First-principles data

| Compound | Symmetry | Theory | Magnetic moment [μ_B/atom] |
|---|---|---|---|
| orthorhombic Li2SnWN4 | Pmn21 | DFT-r2SCAN | 0.00 |
| trigonal HgU2I6 | P-31m | r2SCAN+rVV10 | 0.67 |